r2SCAN run on cubic silver oxide, (221) slab, terminated by half a layer of Ag over O, from the bulk band edges finished: surface ionization energy = 5.20 eV
mBEEF run on YInGaN₃, (100) slab, ca. 11 Å thick, in the ordered crystal's own setting, outermost N sites occupied by P finished: ionization energy = 5.89 eV